Calculated properties

calcite-type CdCO₃, [0001] axis strained uniaxially by +1.5%; PBEsol (remark: doubtful); in-plane (⊥ c) lattice thermal conductivity at 300 K 3.902 W/(m K)